HSE06 run on ordered In0.25Ga0.75As (space group P-43m, No. 215), As_i defect finished: E(1+/0) - E_VBM = 1.00 eV, E_CBM - E(1+/0) = 0.00 eV
r²SCAN run on SrMg4 (space group I4/m) finished: E_f = 0.01 eV per atom
GAM run on ordered GeS0.25Se0.75 (space group P21, No. 4), Sb_Se defect (site 1 of 3), 1-in-12 replacement (remark: doubtful: it includes the strain energy of another functional's geometry) finished: substitution energy E_sub = 1.63 eV
r2SCAN+rVV10 shifted to the HSE06 gap run on C30H38S12 (space group P-1, No. 2) finished: refractive index n (λ → ∞) = 1.93, optical dielectric constant = 3.73, refractive index at 589 nm = 2.04, long-wavelength birefringence = 0.429, birefringence (λ = 589 nm) = 0.548, direct optical absorption onset E_onset at 1 μm⁻¹ = 2.52 eV